Simulation summary

Within HSE06, ScIrNiIn (F4̄3m) is found to have a softest optical mode frequency at q = 0 (negative if unstable) of 121.2 cm-1.